Calculated properties

tetragonal Hf₂Zr₃O₁₀ (hafnium zirconium oxide) in #139 / SevenNet-l3i5 (machine-learned potential) / volume of the unit cell 335.7 Å³ / number of formula units Z 2 / volume per atom 11.19 Å³
alpha-AgGaO₂ / vdW-DF3-opt2 / volume of the unit cell (hexagonal axes) 146.0 Å³ / number of atoms in the cell 12
tetragonal YNiHgSi₂ (yttrium nickel mercury silicide) in #119 / DFT (PBEsol) / volume of the unit cell 169.0 Å³ / number of atoms in the cell 10
tetragonal Ca₂RuRhGe₂ (calcium ruthenium rhodium germanide) in #115 / DFT (PBEsol) / volume of the unit cell (6 atoms) 119.7 Å³
trigonal PbSn intermetallic in #156 / r²SCAN+rVV10 / volume of the unit cell 192.3 Å³ / number of formula units Z 3
orthorhombic BaIr₂In₅ intermetallic in #71 / MACE-MPA-0 (machine-learned potential) / volume of the unit cell 402.0 Å³ / number of formula units Z 2
RuCr2O6 in P42/mnm / PBE+U / volume of the unit cell (18 atoms) 189.5 Å³
trigonal Y₃Bi₂Sb (yttrium bismuth antimonide) in #164 / r²SCAN+rVV10 / volume of the unit cell (Z = 1) 183.5 Å³